Computed values

At the r²SCAN level, AlP$_3$ [Im$\bar{3}$] shows a magnetic moment of 0.00 μB/formula unit.
According to r²SCAN, Hf$_3$V$_2$Pt$_3$C [P6$_3$/mcm] has a net moment of 0.00 μB per formula unit.